Computed values

crystal  symmetry  case  functional  result
Cd1 H6 Ir1 Na1  F-43m  2.5 GPa  PET-OMat-S (machine-learned potential)  lowest optical phonon frequency at Γ (imaginary shown as negative) 69.43 cm^-1
P5 Tm1  P21/m  hole transport  HSE06  Seebeck coefficient S at T = 300 K and doping concentration 1e+18 cm⁻³ 440 μV K⁻¹; Seebeck coefficient S at T = 300 K and doping concentration 1e+19 cm⁻³ 248 μV K⁻¹; Seebeck coefficient S at T = 300 K and doping concentration 1e+20 cm⁻³ 93 μV K⁻¹; Seebeck coefficient S at T = 300 K and doping concentration 1e+21 cm⁻³ 50 μV K⁻¹